Q: What does HSE06 give for calcite-type gallium borate?
A: The calculated Eg is 6.24 eV.